DFT results

Q: What does DFT-r2SCAN give for CaAl2S4 (Pnma) (remark: without LO-TO splitting)?
A: The top optical phonon is 496 cm-1.

Task: estimate the r2SCAN+rVV10 result for monoclinic Y6SiTe3S2 (C2/m, No. 12).
Answer: elastic constant (C11) 135 GPa, elastic constant (C12) 36.5 GPa, elastic constant (C13) 53.3 GPa, elastic constant (C22) 135 GPa, elastic constant (C23) 53.1 GPa and elastic constant (C33) 127 GPa

Task: estimate the DFT-r2SCAN result for monoclinic PdPt4B (C2/c, No. 15).
Answer: unscreened plasma energy of free electrons 4.82 eV, least unscreened plasma energy over polarisations 4.37 eV, plasmonic quality −ε1/ε2 at 633 nm 0.69, sunlight absorbed by an opaque piece 30 %, daylight through a 10 nm film 27 % and width of hyperbolic range 0.00 eV

Q: What does DFT-r2SCAN give for tetragonal Zr4NiP (P4/mcc, No. 124)?
A: The superconducting temperature at other mu star (0.10) is 3.6 K and the superconducting temperature at other mu star (0.16) is 1.5 K.

Q: What does r2SCAN+rVV10 give for monoclinic La4GeAsI2 (P2/m, No. 10)?
A: The permittivity at 633 nm (ε1) is 4.3 and the permittivity at 633 nm (ε2) is 4.2.

Q: What does DFT-r2SCAN give for rhombohedral Sc4RhZn2In (R-3m, No. 166)?
A: The mean Bader basin volume (Sc) is 11.9 Å³, the mean Bader basin volume (Rh) is 29.4 Å³, the mean Bader basin volume (Zn) is 22.5 Å³ and the mean Bader basin volume (In) is 29.6 Å³.

Task: estimate the r2SCAN+rVV10 result for orthorhombic SrHfO3(010) with a tetragonal BaNb4O6(001) overlayer.
Answer: shortest distance across 2.11 Å and interface dipole -2.27 eV

Task: estimate the DFT-r2SCAN result for hexagonal Y5Ge3O (P63/mcm, No. 193).
Answer: colour CIELAB (L*) 70, colour CIELAB (a*) -1, colour CIELAB (b*) -2 and colour CIELAB (C*) 2

Q: What does r2SCAN+rVV10 give for orthorhombic Zr(SO4)2 (Pnma, No. 62)?
A: The shear modulus is 40 GPa and the Young's modulus is 105 GPa.

Q: What does DFT-r2SCAN give for Heusler Ni2ZrIn (Fm-3m, No. 225)?
A: The reflectance (450 nm) is 44 %, the reflectance (550 nm) is 40 %, the reflectance (633 nm) is 48 % and the reflectance (650 nm) is 50 %.

Q: What does DFT-r2SCAN give for Ca2LaNi8Pt (R-3m)?
A: The states at the Fermi level is 0.60 per eV per atom.

Q: What does DFT-r2SCAN give for the (001) surface of tetragonal MnGaGe (I4/mmm, No. 139) (23.0 Å film) (remark: doubtful)?
A: The surface energy is 0.97 J/m2.